Calculated properties

Ba2InSbTe5 (Cmc21) | r²SCAN+rVV10 shifted to the HSE06 gap | refractive index in the long-wavelength limit 3.17 | optical dielectric constant 10.1 | RI at 589 nm 4.16 | long-wavelength birefringence 0.351 | double refraction for 589 nm light 1.373 | photon energy at which the direct absorption coefficient reaches 1 μm⁻¹ 1.65 eV
MnMoO4 (Cmcm) | r²SCAN+U shifted to the HSE06 gap | refractive index in the long-wavelength limit 2.06 | optical dielectric constant 4.24 | RI at 589 nm 2.13 | long-wavelength birefringence 0.046 | double refraction for 589 nm light 0.062 | V_d 19; vs experiment: MnMoO4 (C2/m): refractive index = 2.11 (mean index, strongly birefringent)